First-principles data

BiGa2Te4 in I4/m; r2SCAN+rVV10; E_form: -0.27 eV/atom
LaSc2Mg in P4mm; r²SCAN; m(La): 0.10 μB
LaAuGa4 in P21/m; r²SCAN; ε′(633 nm): -10; imaginary part of the relative permittivity at 633 nm: 26
Sr2Au3Ga in Pmm2; r²SCAN; 44 component of the elastic stiffness tensor in Voigt notation: 14.4 GPa; 55 component of the elastic stiffness tensor in Voigt notation: 20.8 GPa; 66 component of the elastic stiffness tensor in Voigt notation: 21.9 GPa
YZrGe in P4/nmm, (100) face, film thickness 8.3 Å; HSE06; DOS near EF (about ±0.2 eV): 0.757 states/eV per atom
CaIr2Ga2 in I4/mmm; r²SCAN; plasma frequency ωp: 3.08 eV; square root of the mean-square Fermi velocity: 5.51 ×10⁵ m/s; figure of merit ρ0λ: 30.0 ×10⁻¹⁶ Ω m²; lowest plasma frequency ωp: 2.29 eV; largest intraband plasma frequency: 3.41 eV; best-axis ρλ: 24.8 ×10⁻¹⁶ Ω m²
ZnBr2 in I41/acd; r²SCAN; E_form: -1.04 eV/atom; vs expt.: formation enthalpy = -328 kJ/mol (298 K)
Na2PtH6 in Fm-3m, Cd on Na's site; r2SCAN with HSE06 band edges (remark: further charges may be stable); (+/0) charge transition level above the VBM: 3.65 eV; (+/0) charge transition level below the CBM: 0.96 eV
Mg5Se4S in Immm, (010) surface, ending in Mg5Se4S over Mg5Se4S; r²SCAN; outward relaxation of surface Mg atoms relative to the slab center: -0.14 angstrom; outward relaxation of surface Se atoms relative to the slab center: 0.11 angstrom; outward relaxation of surface S atoms relative to the slab center: -0.02 angstrom
Ba3Zn2Sb4 in C2/m; r²SCAN; E_form: -0.93 eV/atom
PtSi15C16 in Cm; r²SCAN; net magnetic moment μ: 0.00 μ_B/atom
YScIr2 in Cmmm; r²SCAN; small-sphere absorption in water over the 400–700 nm range: 24 μm²/μm³; small-sphere absorption in water over the 700–1350 nm range: 3.9 μm²/μm³
Sc3CrC4 in Immm; r²SCAN; average atomic basin volume of scandium from Bader analysis: 9.7 Å³; average atomic basin volume of chromium from Bader analysis: 12.3 Å³; average atomic basin volume of carbon from Bader analysis: 12.8 Å³
orthorhombic CaZrO3 (100)/tetragonal Cu2WS4 (001) stack; r2SCAN+rVV10; W_sep: 0.348 J/m²; minimum distance across the interface d_min: 2.88 angstrom; interfacial dipole energy: 0.158 eV
wurtzite MgSe in P63mc; an optimally tuned hybrid (PBE-based, with a spin-orbit correction); calculated lowest direct band gap minus fundamental band gap from the optimally tuned hybrid: 0.00 eV
ordered Hf0.5Zr0.5O2 in Pc, V_Zr-Ta_Hf associate, ordered alloy; HSE06 (remark: the host may rearrange around Ta_Hf–v_Zr(0); Ta_Hf–v_Zr can rearrange into a lower defect; the host may rearrange around v_Zr(-1); v_Zr can rearrange into a lower defect); binding energy (isolated defects minus complex) for Ta_Hf (q = +1) + V_Zr (q = -1) ⇌ (Ta_Hf-V_Zr) (q = 0): 0.51 eV
cubic YSe (100) contact to rhombohedral AgScO2 (01-12); r2SCAN+rVV10 with HSE06 band edges (remark: this method failed a lab check: a barrier's change between two metals on one substrate); barrier height ΦBn: 0.603 eV; barrier height ΦBp: 2.92 eV
Lu(TeO3)F in P21/m; HSE06; calculated min. direct gap: 4.57 eV; calculated energy gap including spin-orbit interaction: 4.47 eV; calculated smallest same-k valence-to-conduction gap with SOC: 4.56 eV
amorphous silicon potassium germanium oxide (K/(Si+K+Ge) = 0.3, Ge/(Si+K+Ge) = 0.2); r2SCAN+rVV10 (remark: a learned potential made the glass; the cells have voids; this method failed its lab check; its conductivities tend to be low); κAF(100 K): 0.350 W/m·K; κAF(150 K): 0.438 W/m·K; κAF(200 K): 0.493 W/m·K; κAF(250 K): 0.531 W/m·K; κAF(400 K): 0.599 W/m·K; κAF(500 K): 0.625 W/m·K
CdAl4O7 in C2/c, at 300 K; r²SCAN; κ_lat: 8.4 W/m·K; κL (isotopically pure): 8.5 W/m·K; lattice contribution to the thermal conductivity with 100 nm grains: 5.2 W/m·K; phonon thermal diffusivity Dph: 3.7 mm²/s; volumetric heat capacity at constant volume: 2.28 MJ/(m³ K); heat-capacity-weighted relative anharmonic linewidth (% of phonon frequency): 1.2
SrIrPdGaSn in P4/nmm; r²SCAN; first-neighbor distance r(Ir–Ga): 2.52 angstrom; first-neighbor distance r(Ir–Sn): 2.63 angstrom; first-neighbor distance r(Pd–Sn): 2.67 angstrom; first-neighbor distance r(Sr–Ga): 3.36 angstrom
α-CaCl2·4H2O; r2SCAN+rVV10 shifted to the HSE06 gap; refractive index at 589 nm in a direction 41° from the a axis: 1.59; refractive index n at 44° from [010] (λ = 589 nm): 1.63; refractive index at 589 nm in a direction 57° from the a axis: 1.63
full-Heusler Co2FeAl (100)/cubic YSb (100) stack; r2SCAN+rVV10; W_sep: 2.09 J/m²; minimum distance across the interface d_min: 2.47 angstrom; contact potential difference (CPD): 0.08 eV
Y4SnTe4 in C2/m, (010) face, film thickness 6.4 Å; r2SCAN+SOC; DOS near EF (about ±0.2 eV): 0.464 states/eV per atom
GaN/In0.1875Al0.625Ga0.1875N interface on a (0001) GaN substrate; HSE06 + SOC (remark: this method failed a lab check: barrier for holes); valence-band edge of GaN above that of In0.1875Al0.625Ga0.1875N: 0.254 eV
Sc3Ni2 in P-3m1; r²SCAN; bulk resistivity times mean free path along the axis where the product is largest: 16.9 ×10⁻¹⁶ Ω m²
KBiTe2 in R-3m; r²SCAN; volume: 37.2 Å^3/atom
La3TeO6Cl3 in P63/m; r²SCAN; E_form: -2.80 eV/atom
F-43m CuBr(110) on F-43m ZnS(110); r2SCAN+rVV10; W_sep: 0.85 J/m²; closest atomic contact across the interface: 2.17 angstrom; dipole at the interface: -0.15 eV
In0.0625Al0.9375As0.9375Sb0.0625/GaAs interface on a (001) GaAs substrate; HSE06 + SOC; conduction-band edge of GaAs above that of In0.0625Al0.9375As0.9375Sb0.0625: -0.083 eV; valence-band edge of In0.0625Al0.9375As0.9375Sb0.0625 above that of GaAs: -0.376 eV; calculated energy gap of In0.0625Al0.9375As0.9375Sb0.0625: 1.764 eV; calculated energy gap of GaAs: 1.304 eV
MgBi3 in Imm2; r2SCAN+rVV10; volume: 30.0 Å^3/atom
Mg9InSn2 in P4/mmm, Zn substituting for In, 1 in 4; r²SCAN; DOS near EF (about ±0.4 eV): 0.358 states/eV per atom